With DFT (r2SCAN), we obtain for Ca6 Cu2 Mg1 (#71) a worst-axis resistivity scaling figure of merit ρ0 × λ of 28.2 ×10⁻¹⁶ Ω m². With r2SCAN shifted to the HSE06 gap, we obtain for Cu1 Fe2 Rh3 S8 (#160) a refractive index n (λ → ∞) of 4.08, an ε_inf of 16.6, a refractive index at 589 nm of 3.64, an optical birefringence (λ → ∞) of 0.005, a birefringence (λ = 589 nm) of 0.875 and a lowest photon energy with direct absorption coefficient α_dir ≥ 1 μm⁻¹ of 1.09 eV. With r2SCAN+rVV10, we obtain for Ag1 In1 Mn2 Se4 (#121) a magnetic moment per atom of 0.00 μ_B/atom. With DFT (r2SCAN), we obtain for Sc1 Te1 (#194) (at a temperature of 300 K) (remark: metallic, and in good metals electrons carry most of the heat; the lattice part leaves out scattering by electrons, so may be too high) a κe (Wiedemann–Franz, 300 K) of 9.0 W/m·K, a κph ∥ a of 4.2 W/m·K, a lattice thermal conductivity along [010] of 4.2 W/m·K and a κ_lat (c axis) of 6.3 W/m·K. Calculations on K1 Na1 O6 Sb2 (#148) with hybrid DFT (HSE06) yield a calculated smallest valence-to-conduction band separation at the same k-point of 3.98 eV. With r2SCAN with HSE06 band edges, we obtain for antisite Sc on the Y sublattice in O3 Sc1 Y1 (#73) (8e position (0, 0.25, 0.04), grown under conditions most conducive to this defect) (remark: further charges may be stable) a formation energy (EF = Eg/2) of 0.03 eV. Calculations on Po1 Se2 (#12) with DFT (LDA) (remark: doubtful: it relaxed to a cell whose proportions differ from the given one's by over 8%) yield a softest optical mode frequency at q = 0 (negative if unstable) of 44.80 cm⁻¹. Calculations on Er1 Pd1 Sn1 (#62) with DFT (r2SCAN) yield a B0 of 105 GPa.